Calculated properties

compound	symmetry	theory	result
monoclinic Cs₂SnSe₃	C2/m	r²SCAN+rVV10	calculated density 4.38 g/cm3; energy above the convex hull of competing phases -29 meV atom⁻¹; cohesive energy of the solid 3.30 eV/atom
elpasolite Cs₂NaInF₆	-	r2SCAN meta-GGA	bulk modulus B 41 GPa